DFT results

tetragonal Ca2CuZn3Ga4 (No. 115) was studied in r²SCAN, where its interband ε2 (0.5 eV) equals 40, its interband ε2 (0.75 eV) equals 34, its interband ε2 (1 eV) equals 17, its interband ε2 (1.25 eV) equals 14, its interband ε2 (1.5 eV) equals 16 and its interband ε2 (2 eV) equals 13.

Electrons in Ba2HfZrS6 (Fm-3m) was studied in r²SCAN with spin–orbit coupling (remark: The undoped crystal's own electrons and holes change the coefficient by 10 μV/K or more up to 10¹⁸ per cm³ at 900 K, and the second set's often at heavier doping and lower temperature too. Those values hang on the gap, and on giving electrons and holes the same relaxation time. r2SCAN usually makes a gap too narrow. HSE06 gives these bands a gap of 1.25 eV), where its Seebeck coefficient at 300 K (doping 1e+18 per cm³) equals -459 μV/K, its Seebeck coefficient at 300 K (doping 1e+19 per cm³) equals -270 μV/K, its Seebeck coefficient at 300 K (doping 1e+20 per cm³) equals -121 μV/K and its Seebeck coefficient at 300 K (doping 1e+21 per cm³) equals -36 μV/K.

Within r²SCAN+rVV10 with HSE06 band edges, the PtSeTe/GeH vdW heterojunction is found to have an electron barrier from the lower sheet into the upper of -0.526 eV.

Within r²SCAN, orthorhombic PtSnS (No. 29) (remark: signs depend on the cell's orientation) is found to have a second-harmonic coefficient (d33) of 108 pm/V, a second-harmonic coefficient (d32) of -28.0 pm/V and a second-harmonic coefficient (d31) of -21.1 pm/V.

Within r²SCAN, the (001) surface of Ba4SrO4 (I4/m) is found to have a surface energy of 0.24 J/m².

Within r²SCAN+rVV10 with HSE06 band edges, Va_Hg in orthorhombic HgCdS2 (No. 31) (remark: further charges may be stable) is found to have a transition level above valence band (+4/+2) of 0.09 eV, a transition level below conduction band (+4/+2) of 1.15 eV, a transition level above valence band (+2/0) of 0.52 eV, a transition level below conduction band (+2/0) of 0.72 eV, a transition level above valence band (0/-2) of 0.69 eV and a transition level below conduction band (0/-2) of 0.55 eV.

Within HSE, the (011) surface of MgB7 (Imma) (ending in 2 B over MgB2, from the bulk band edges) is found to have a surface electron affinity of 3.62 eV.

F-43m CdSe(110) on R-3 MnTiO3(10-14) was studied in r²SCAN+rVV10, where its work of separation equals 0.626 J/m², its shortest distance across equals 2.23 Å and its interface dipole equals 0.160 eV.